{"formula": "monoclinic Mo4S3Te5", "sg": "Pm, #6", "xc": "r2SCAN+D3(BJ)", "conventional cell volume [Å³]": 283.9, "number of formula units Z": 1}
{"formula": "spinel CuRh2S4", "xc": "r2SCAN meta-GGA", "unit-cell volume (Z = 8) [Å³]": 942.5, "volume per atom [Å³]": 16.83}
{"formula": "orthorhombic Cs2O", "sg": "Pnnm, #58", "xc": "r2SCAN+rVV10", "unit cell volume [Å³]": 187.1, "number of formula units Z": 2}
{"formula": "baddeleyite TiO2", "xc": "r2SCAN meta-GGA", "volume of the unit cell [Å³]": 116.1, "number of atoms in the cell": 12}
{"formula": "Nb4VBi2", "sg": "I4/mmm", "xc": "r2SCAN meta-GGA", "conventional cell volume (Z = 2) [Å³]": 303.2}
{"formula": "K2PrIO6", "sg": "Fm-3m", "xc": "r2SCAN meta-GGA", "cell volume [Å³]": 604.8, "number of formula units Z": 4}
{"formula": "orthorhombic MgFe2Al2O6", "sg": "Pnnm, #58", "xc": "PBE+U", "volume of the unit cell (Z = 2) [Å³]": 258.3}
{"formula": "LiRhSe2", "sg": "P-3m1", "xc": "r2SCAN+rVV10", "unit cell volume (Z = 1) [Å³]": 71.11}